{"formula": "Rb2FeF5 (rubidium iron fluoride)", "sg": "P4/mmm, no. 123", "xc": "r2SCAN+U", "volume of the unit cell (8 atoms) [Å³]": 153.1}
{"formula": "CuAu-type GaInP2", "xc": "DFT-PBE", "unit cell volume [Å³]": 94.16, "number of formula units Z": 1, "volume per atom [Å³]": 23.54}